DFT results

GeRuSe (Pmn21, #31), 99Ru Mössbauer resonance; r²SCAN; δ_IS (Ru, rel. to Ru metal) -0.47 mm/s; Ru quadrupole coupling constant 1.10 mm/s; V_zz(Ru) 14.2 ×10²¹ V/m²; η_Q(Ru) 0.90
Li2NpF8 (I4/mmm); r2SCAN+U; magnetization 0.087 T
Er3LaS6 (P21/m, #11), 300 K; r²SCAN; cubic anharmonicity of the forces at classical thermal amplitudes as a percentage of the harmonic term 17; 4ph percentage of the scattering rate of heat-carrying modes 4; coherence contribution to lattice thermal conductivity in percent 6
SnZnAg2S3 (C2, #5); r2SCAN+rVV10; average volume per atom 21.2 Å³ per atom
cubic FeCo(110) on top of cubic BaSnO3(110); r2SCAN+rVV10 (remark: this method failed a lab check: work of separation); work of separation (WoS) 2.41 J/m²
glassy 32.4Y2O3·52.9ZrO2·14.7Ta2O5; r2SCAN+rVV10 (remark: a learned potential made the glass); mass density 6.217 g/cm^3; modulus of elasticity 136.699 GPa; mean cation coordination number 6.680; average bond length 2.199 Å; formation energy per atom -3.657 eV/atom
AgIn12V3O28 (P1); r²SCAN; bulk modulus B_0 156 GPa
calcite-type ScBO3, Vac_Sc center, in the growth environment that most promotes this defect; r2SCAN with HSE06 band edges; charge-state +1 formation energy (E_F at the VB maximum) 6.25 eV; charge-state -2 formation energy (E_F at the VB maximum) 9.97 eV; charge-state -3 formation energy (E_F at the VB maximum) 12.25 eV
Zn2Co3Mg (P4/mmm, #123); r²SCAN; enthalpy of formation 0.02 eV/atom
InAs0.75P0.25/GaSb on GaSb(110); HSE06 + SOC; electron barrier from the first layer into the second layer 0.862 eV; hole barrier from the first layer into the second layer -0.660 eV; computed band gap of the first layer 0.391 eV; computed band gap of the second layer 0.593 eV
NpRbCs2Br6 (P21/c, #14); r2SCAN+U; E above hull 10 meV atom⁻¹; ρ 4.05 g/cm^3
ZnScLa2O (P4/mmm, #123); r²SCAN; unscreened Drude plasma energy 3.34 eV; smallest principal Drude plasma energy ħω_p 3.14 eV; lowest plasmon frequency 12.19 eV; −ε_1/ε_2 at 633 nm 0.11; solar-weighted absorptance of an optically thick sample 42 %; visible transmittance T_vis at a film thickness of 10 nm 24 %
CoSbO4 (I41md, #109); HSE06; average volume per atom 10.1 Å³ per atom
Bi2Ca2O2S3(001) surface (C2/m, #12), terminated by a half-occupied layer of S, with Bi beneath; r²SCAN; unoccupied surface-state depth (E_c − E_ss) 0.11 eV; isotropic surface stress f (tensile positive) 1.2 N/m
Al2Y6CN (Fm-3m, #225); r²SCAN; interband imaginary permittivity ε″ at 3 eV 13; interband imaginary permittivity ε″ at 5 eV 5.3
V4MoSb4 (I4/m), (110) surface, ending in Sb over V; r²SCAN; shift of the outer Sb atoms toward the vacuum, relative to the slab midplane 0.05 Å
C10Cl8 (P21/c, #14), S_Cl center, reduced coordinates (0.47, 0.5, 0.16), position 4e; r2SCAN+rVV10 with HSE06 band edges; acceptor level (0/-1) above E_v 1.70 eV; acceptor level (0/-1) below E_c 1.21 eV
InCu2BaSe4 (I-42m, #121); r2SCAN+rVV10; per-atom electron population of the occupied In(5p) states 1.6; per-atom electron population of the occupied Se(4p) states 4.9; occupied Se 4p band center relative to the Fermi level -2.83 eV
Zr6O (Pnma, #62); r²SCAN; density of states at the Fermi level 0.79 per eV per atom
SnPtEr (P-62m, #189); r²SCAN; unscreened Drude plasma energy 3.08 eV; smallest principal Drude plasma energy ħω_p 2.38 eV; lowest plasmon frequency 14.83 eV; solar-weighted absorptance of an optically thick sample 49 %; visible transmittance T_vis at a film thickness of 10 nm 24 %; hyperbolic spectral bandwidth Δ(ħω) 0.01 eV
L10 RhV, 9 GPa; HSE06; computed bandgap energy 0.00 eV
AlLaCaSiO6 (F-43m, #216); r²SCAN; bulk modulus B_0 222 GPa
SnCuLa3S7 (P63, #173), p-type transport; r2SCAN + SOC; Seebeck coefficient α for a doping density of 1e+18/cm³ at 300 K 608 μV/K; Seebeck coefficient α for a doping density of 1e+19/cm³ at 300 K 411 μV/K; Seebeck coefficient α for a doping density of 1e+20/cm³ at 300 K 220 μV/K; Seebeck coefficient α for a doping density of 1e+21/cm³ at 300 K 57 μV/K
Cu2BaS2 (I4/mmm, #139), +1.5% uniaxial strain parallel to [110]; PBEsol; computed lowest direct bandgap 0.319 eV; vs observed: unstrained Cu2BaS2 (α, Pnma): band gap 2.3 eV